[r2SCAN] ScNi5P2 in Immm: magnetic moment per atom = 0.12 μB/atom
[AM05] orthorhombic CuFe2S3 (remark: it relaxed far from the starting structure; in its own antiferromagnetic order): magnetic moment per atom = 0.00 μB/atom
[r2SCAN] tetragonal niobium(III) oxide in P4: magnetic moment per atom = 0.00 μB/atom
[PBEsol] hexagonal Sc2TiZn6 in P6/mmm: magnetic moment per atom = 0.04 μB/atom
[r2SCAN] hexagonal Ge3Li5 in P6_3/mcm: magnetic moment per atom = 0.00 μB/atom
[r2SCAN] CrFeIrPt in Pmm2, 1 + 1 superlattice (remark: not the ground state): magnetic moment per atom = 1.70 μB/atom
[r2SCAN] cubic Rh2TiZn in Fm-3m: magnetic moment per atom = 0.00 μB/atom
[HSE06] monoclinic As2GaMnO8 in C2/c: magnetic moment per atom = 0.33 μB/atom